1. Fe₉Cs₆O₁₆ (R32, #155): r2SCAN+U shear modulus G 30 GPa, Young's modulus 78 GPa
2. GaIr₂Hf (I4/mmm, #139): DFT-PBEsol (remark: without LO-TO splitting) highest optical phonon frequency at Γ 199 cm⁻¹
3. YLaO₃ (Ibca, #73): DFT (r2SCAN) frequency of the highest phonon mode 589 cm⁻¹, highest LO phonon frequency at Γ 589 cm⁻¹, average phonon frequency ⟨ω⟩ 283 cm⁻¹, Debye temperature from the mean phonon frequency 543 K, widest phononic band gap 33 cm⁻¹, vibrational energy at 0 K 52.7 meV/atom
4. SrZnTi2O6 (C2/c): hybrid DFT (HSE06) ε∞ 3.50, n 1.87, linear birefringence 0.049, reflectance R (hν < Eg) 0.092, clamped-ion polarisability 15.7 Å³ per formula unit